With r²SCAN-L, we obtain for BaCa2Ag in P4/mmm a unit cell volume (Z = 1) of 149.9 Å³.
With hybrid DFT (HSE06), we obtain for orthorhombic Mg$_{4}$SnTe$_{5}$ in Immm a unit cell volume of 548.2 Å³, a number of atoms in the cell of 20 and a volume per atom of 27.41 Å³.
Calculations on tetragonal InLiZnS$_{2}$ in I$\bar{4}$m2 with PET-OMat-S (machine-learned potential) yield a unit cell volume (10 atoms) of 209.3 Å³.
Calculations on trigonal SrAl$_{2}$C$_{2}$ in P$\bar{3}$m1 with HSEsol yield a unit cell volume (5 atoms) of 68.90 Å³.
With DFT (LDA), we obtain for tetragonal KAuGe$_{2}$ in P4/mmm a unit cell volume of 160.2 Å³, a number of formula units Z of 1 and a volume per atom of 40.04 Å³.
Calculations on monoclinic Mg$_{2}$SiGeN$_{4}$ in Pc with PET-MAD-S 1.6 (machine-learned potential) yield a unit cell volume of 178.9 Å³ and a number of formula units Z of 2.
Calculations on LiInSn2O6 in R3 with SevenNet-0+D3(BJ) (machine-learned potential) yield a unit cell volume (hexagonal axes) of 356.8 Å³ and a number of atoms in the cell of 30.
Calculations on delafossite copper scandium oxide in R$\bar{3}$m with DFT (r2SCAN) yield a unit cell volume (hexagonal axes) of 152.5 Å³ and a number of formula units Z of 3.
Calculations on TiGeSi2N4O2 in P1 with DFT-PBE yield a unit cell volume of 135.5 Å³ and a number of atoms in the cell of 10.
With r²SCAN+rVV10, we obtain for monoclinic K$_{3}$GdF$_{6}$ in P2$_{1}$/c a unit cell volume (20 atoms) of 368.6 Å³.
With HISS, we obtain for hexagonal TiRu$_{3}$ in P6$_{3}$/mmc a unit cell volume (Z = 2) of 109.0 Å³.
Calculations on rhombohedral Sc$_{4}$Pt$_{2}$PdCu in R$\bar{3}$m with PET-OMat-S (machine-learned potential) yield a unit cell volume (hexagonal axes, 24 atoms) of 428.3 Å³ and a volume per atom of 17.84 Å³.
Calculations on triclinic C$_{4}$H$_{20}$N$_{18}$O$_{2}$ in P$\bar{1}$ with r²SCAN+rVV10 yield a unit cell volume of 360.8 Å³ and a number of formula units Z of 1.
Calculations on Li7Co2F11 in P-1 with r²SCAN+rVV10 yield a unit cell volume of 187.6 Å³, a number of formula units Z of 1 and a volume per atom of 9.380 Å³.
With r²SCAN+D3(BJ), we obtain for hexagonal Ba$_{5}$SrB$_{2}$P$_{2}$O$_{6}$ in P$\bar{6}$m2 a unit cell volume of 341.4 Å³, a number of formula units Z of 1 and a volume per atom of 21.34 Å³.
With r²SCAN+U+rVV10, we obtain for trigonal MnRuBr$_{6}$ in P312 a unit cell volume (Z = 1) of 220.2 Å³.
Calculations on orthorhombic WCuAl in Imma with DFT (r2SCAN) yield a unit cell volume (Z = 4) of 160.0 Å³.
Calculations on gamma-MnS in P63mc with DFT (r2SCAN) yield a unit cell volume of 85.56 Å³ and a number of formula units Z of 2.
With HSEsol, we obtain for PbV2O6 in C2/m a unit cell volume (Z = 2) of 278.4 Å³.
Calculations on orthorhombic Nb$_{3}$MoRu$_{2}$ in Cmmm with SOGGA yield a unit cell volume (Z = 2) of 186.8 Å³.
Calculations on hexagonal ZrNi$_{2}$Sn in P6$_{3}$/mmc with DFT (r2SCAN) yield a unit cell volume of 126.9 Å³ and a number of formula units Z of 2.
Calculations on Sr2PtTl4In4 in P4/mmm with DFT (r2SCAN) yield a unit cell volume (11 atoms) of 297.3 Å³.
With DFT (LDA), we obtain for tetragonal TaNi$_{6}$In in P4/mmm a unit cell volume of 94.52 Å³ and a number of formula units Z of 1.
With hybrid DFT (HSE06), we obtain for tetragonal Ta$_{2}$Co$_{2}$AlSb in I$\bar{4}$2d a unit cell volume of 386.9 Å³ and a number of formula units Z of 4.
With DFT-PBEsol, we obtain for Na2CdSnS4 in C2 a unit cell volume (16 atoms) of 421.3 Å³ and a volume per atom of 26.33 Å³.
With DFT (r2SCAN), we obtain for tetragonal ScNi$_{2}$Ag in P4/mmm a unit cell volume (Z = 1) of 56.44 Å³.
Calculations on K2UTcO6 in P-1 with DFT (r2SCAN) yield a unit cell volume of 319.2 Å³, a number of formula units Z of 2 and a volume per atom of 15.96 Å³.
Calculations on orthorhombic Ge$_{2}$Sn$_{2}$STe$_{3}$ in Pmmm with AM05 yield a unit cell volume (8 atoms) of 214.3 Å³.
Calculations on tetragonal HfMo$_{2}$VC$_{4}$ in P4/mmm with TM yield a unit cell volume (8 atoms) of 83.42 Å³ and a volume per atom of 10.43 Å³.
With DFT-PBEsol, we obtain for orthorhombic Ti$_{4}$Pd$_{3}$Pt in Fmm2 a unit cell volume of 482.5 Å³ and a number of atoms in the cell of 32.
Calculations on orthorhombic Zr$_{2}$CSi in Pmc2$_{1}$ with r²SCAN+D3(BJ) yield a unit cell volume of 115.6 Å³, a number of atoms in the cell of 8 and a volume per atom of 14.45 Å³.
With DFT (r2SCAN), we obtain for TmOsB4 in Pbam a unit cell volume (Z = 4) of 239.3 Å³ and a volume per atom of 9.970 Å³.